Within DFT-r2SCAN, Y3Rh2AuIn3 (P-62m) is found to have an energy above hull of 43 meV/atom, a cohesive energy of 4.58 eV/atom, a states at Fermi level of 0.70 per eV per atom, an unenhanced Sommerfeld coefficient of 14.85 mJ/(mol K²), a density of 8.61 g/cm³ and a formation energy with spin-orbit coupling of -0.826 eV/atom.
rhombohedral Sc8CAs3S3 (R-3m) was studied in DFT-r2SCAN, where its energy above hull equals 70 meV/atom, its cohesive energy equals 5.40 eV/atom, its states at Fermi level equals 0.55 per eV per atom, its unenhanced Sommerfeld coefficient equals 19.5 mJ/(mol K²) and its density equals 3.93 g/cm³.